Computed values

According to DFT (PBEsol), CdPb3S3Se in R3m has a lowest zone-center optical phonon frequency (negative if imaginary) of 41.09 1/cm. At the r2SCAN+U level, Li₃Fe(BO₃)₂ in P1̄ shows an electron DOS mass mde of 34 m_e, a conduction band effective density of states Nc at 300 K of 5e+21 per cm³, an energy offset of the next same-spin conduction band of 0.00 eV, an effective mass (holes) of 17 m_e, a hole DOS mass mdh of 14 m_e and an effective density of states in the valence band at 300 K of 1.3e+21 per cm³. At the r2SCAN+rVV10 with HSE06 band edges level, Fe on Y's site in BaYAgSe3 in Cmcm shows a PL band width W(300 K) for electron capture by the 0 state of 0.31 eV. At the DFT-LDA level, Ca3WO6 in C2/m (remark: doubtful) shows a hole effective mass mh* harmonically averaged over directions of 4.309 m_e. According to r2SCAN+rVV10, the (102) surface of GaAlAsP in I212121 has a surface energy σ of 1.01 J/m2. According to r2SCAN+U, NaCrSi₂O₆ in C2/c has a Na a-axis RMS displacement at 298 K of 0.131 angstrom, an rms displacement u_rms of Na along [010] at T = 298 K of 0.090 angstrom, an rms displacement of Na along c at 298 K of 0.107 angstrom, a Cr a-axis RMS displacement at 298 K of 0.056 angstrom, an rms displacement u_rms of Cr along [010] at T = 298 K of 0.057 angstrom and an rms displacement of Cr along c at 298 K of 0.057 angstrom. According to r2SCAN+U, ZrVO₄ in I4₁/a has an average spin moment ms per V site including the moments it induces of 1 Bohr magnetons. According to r2SCAN+U+rVV10 shifted to the HSE06 gap, RbAgCoCl4 in P21/m has a n (E ∥ b, λ = 589 nm) of 1.76, a refractive index at 589 nm in a direction 53° from the a axis of 1.77 and a refractive index at 589 nm at 36° to the c axis of 1.81.